DFT results

When Nb2WSiGe5 (No. 5) is calculated with DFT (PBEsol), the unit cell volume is 275.0 Å³ and the number of formula units Z is 2.
We ran OFR2 on zinc-blende MgTe and found that its volume of the conventional unit cell is 263.0 Å³, its number of atoms in the cell is 8 and its volume per atom is 32.88 Å³.
We ran PET-OMat-S (machine-learned potential) on Sc5RuPd4 (No. 123) and found that its unit-cell volume is 178.9 Å³, its number of formula units Z is 1 and its volume per atom is 17.89 Å³.
We ran r2SCAN meta-GGA on Gd2SnH2 (No. 139) and found that its volume of the conventional unit cell is 176.8 Å³ and its number of formula units Z is 2.
We ran MACE-MPA-0 (machine-learned potential) on BeMg2Se2Te (No. 156) and found that its volume of the unit cell is 154.2 Å³ and its number of formula units Z is 1.
When Zn2SSe (No. 156) is calculated with DFT (PBEsol), the volume of the conventional unit cell (12 atoms) is 248.3 Å³.
We ran Stillinger-Weber (force field) on Cd3HgSe2Te2 (No. 25) and found that its conventional cell volume is 246.1 Å³ and its number of formula units Z is 1.
We ran r2SCAN meta-GGA on Be3BN3 (No. 173) and found that its volume of the conventional unit cell is 98.98 Å³ and its number of formula units Z is 2.
When ZrAuIn (No. 186) is calculated with DFT (PBEsol), the unit cell volume (Z = 2) is 122.4 Å³.
We ran r2SCAN meta-GGA on Pt3Pd2Ga (No. 12) and found that its unit cell volume (24 atoms) is 359.5 Å³.
We ran MEAM (force field) on Cr (No. 229) and found that its unit cell volume (2 atoms) is 23.91 Å³.
When CdI2-type VTe2 is calculated with DFT-LDA, the unit cell volume (Z = 1) is 71.25 Å³ and the volume per atom is 23.75 Å³.
When ZrNbO4 (No. 166) is calculated with DFT-LDA, the unit-cell volume (hexagonal axes, 18 atoms) is 186.1 Å³.
We ran r2SCAN meta-GGA on InAlSi2S6 (No. 146) and found that its cell volume V (hexagonal axes, 30 atoms) is 643.8 Å³.
When antifluorite Li2Te (No. 225) is calculated with WC, the volume of the conventional unit cell (12 atoms) is 270.0 Å³ and the volume per atom is 22.50 Å³.
We ran r2SCAN meta-GGA on Ti3SnC (No. 221) and found that its volume of the conventional unit cell is 75.67 Å³ and its number of formula units Z is 1.